DFT results

## CoTe in P63/mmc
r2SCAN+rVV10 results
net magnetic moment: 0.00 μB per formula unit

## manganese aluminum boride MAB phase
r2SCAN+rVV10 results
remark: other calculations of this phase find no net moment
magnetic moment: 0.95 μB per formula unit

## PdEuGe₃ in I4mm
HISS results
remark: other calculations of this phase find no net moment
magnetic moment: 6.94 μB per formula unit

## ZnYGe in P6₃/mmc
DFT (r2SCAN) results
total magnetic moment: 0.00 μB/formula unit

## La2ThGe2 in P4/mbm
DFT (r2SCAN) results
magnetic moment per formula unit: 0.00 μB

## CdMgTe₂ in I4̄2d
DFT (r2SCAN) results
magnetic moment: 0.00 μB per formula unit

## NaScP2Se6 in P2/c
DFT (r2SCAN) results
total spin moment per formula unit: 0.00 μB

## PdFe3CuNi2 in P1
hybrid DFT (HSE06) results
remark: another spin order may be lower
total spin moment: 11.30 μB per formula unit

## ZnFe₄Ta in F4̄3m
DFT (PBEsol) results
net moment per formula unit: 5.58 μB

## Al₂Zn₁₅Mg₁₄Si₂₉P₆₀ in I4̄
LAK results
total magnetic moment: 0.00 μB/formula unit

## HgCuSm in P6₃/mmc
DFT (r2SCAN) results
remark: 4f moments left out
net moment: 0.00 μB/formula unit

## defect chalcopyrite In₂HgTe₄ in I4̄
hybrid DFT (HSE06) results
total magnetic moment per formula unit: 0.00 μB

## Au₂V in Cmcm
r2SCAN+D3 results
remark: in its own antiferromagnetic order
net magnetic moment: 0.00 μB per formula unit

## MoLaO₄ in I4₁/a
DFT (PBEsol) results
magnetic moment: 0.00 μB per formula unit

## Rh₁₇Gd₇ in P4̄3m
DFT (r2SCAN) results
total magnetic moment: 47.58 μB per formula unit

## Cu7RuV8O32 in C2/m
r2SCAN+U+rVV10 results
remark: the magnetic order is undecided
total spin moment: 1.00 μB per formula unit

## YUBi2 in P4/mmm
DFT (PBEsol) results
remark: another spin order may be lower
magnetic moment: 2.75 μB/formula unit

## AgCuPt₂Mn₄ in C222
hybrid DFT (HSE06) results
magnetic moment per formula unit: 0.24 μB

## BeLuKS₃ in Cmcm
r2SCAN+rVV10 results
magnetic moment: 0.00 μB per formula unit

## AgCoLa₂ in P2₁/m
DFT (r2SCAN) results
magnetic moment: 0.00 μB/formula unit

## Fe₄ThP₂ in P4₂/mnm
DFT (r2SCAN) results
total magnetic moment per formula unit: 9.73 Bohr magnetons

## Cd₄Te₃Se in I4̄2m
r2SCAN+rVV10 results
net moment per formula unit: 0.00 μB

## Ti₄Ca₃BaO₁₂ in P4/mmm
r2SCANh results
net magnetic moment: 0.00 μB/formula unit

## Zn₃DyCaNaO₆ in P2₁2₁2₁
DFT (r2SCAN) results
remark: 4f moments left out
magnetic moment: 0.00 μB per formula unit

## Zn₂Ba₃O₅ in C2/m
DFT (r2SCAN) results
net magnetic moment: 0.00 μB/formula unit

## Zn₄CdSe₄S in Imm2
r2SCAN+rVV10 results
magnetic moment per formula unit: 0.00 μB

## ferric chloride (FeCl₃) in Pm3̄m
DFT (PBEsol) results
total magnetic moment: 0.00 μB per formula unit

## Mn₂Zr₂HfGe₆ in Pmmn
DFT (PBE) results
remark: another spin order may be lower
net magnetic moment: 3.81 μB per formula unit

## PtRhSb₂ in P3̄m1
DFT (r2SCAN) results
magnetic moment: 0.00 μB/formula unit

## Ni₆La₂Ca in P6/mmm
DFT (r2SCAN) results
remark: the magnetic order is undecided
magnetic moment per formula unit: 0.00 μB

## Co₂FeGe₄ in C2/m
DFT (r2SCAN) results
magnetic moment: 0.00 μB per formula unit

## orthorhombic lithium titanyl phosphate
r2SCAN+rVV10 results
total magnetic moment: 0.00 μB per formula unit